{"compound": "AsGa2InN2", "space_group": "Imm2", "system": "-1.5% biaxial strain in the (001) plane", "method": "r²SCAN", "min. optical phonon freq. at Γ (imag. as negative) [cm-1]": 66.33}
{"compound": "VPd2Ni", "space_group": "P4/mmm", "method": "r²SCAN", "min. optical phonon freq. at Γ (imag. as negative) [cm-1]": 103.0}